DFT results

alpha-LiAlO2 in R-3m | PBEsol | unit-cell volume (hexagonal axes): 96.55 Å³ | number of formula units Z: 3 | volume per atom: 8.046 Å³
alpha-quartz SiO2 in P3221 | MACE-MPA-0 (machine-learned potential) | unit-cell volume (9 atoms): 120.3 Å³
Ga₅AlN₆ in C222 | HSE06 | unit-cell volume: 268.9 Å³ | number of atoms in the cell: 24
Ca₆SeTe₃S₂ in C2 | PET-OMAD-S (machine-learned potential) | unit-cell volume: 651.1 Å³ | number of formula units Z: 2 | volume per atom: 27.13 Å³
ZrSe₂ (zirconium diselenide) in P4₂/nmc | optB88-vdW | unit-cell volume: 145.9 Å³ | number of formula units Z: 2
GeSi3O8 in R3m | PBEsol | unit-cell volume (hexagonal axes): 647.3 Å³ | number of formula units Z: 3
PtCu₃Al in Imm2 | vdW-DF-cx | unit-cell volume (10 atoms): 127.6 Å³
MoSe₂ (molybdenum diselenide) in R-3m | r2SCAN+rVV10 | unit-cell volume (hexagonal axes, Z = 3): 182.1 Å³